Calculated properties

Ga2Si2O7 [#14], O vacancy; the study of a defect (r²SCAN, against HSE06's band edges); defect's formation energy in mid-gap, under the growth that favours it 1.08 eV
RbCs3N6Br2 [#75]; r2SCAN meta-GGA; lowest optical phonon at the zone centre (negative if imaginary) 41.65 cm⁻¹; mean electronic relative permittivity 2.672; long-wavelength refractive index (mean over directions) 1.635; birefringence (extraordinary less ordinary index) -0.099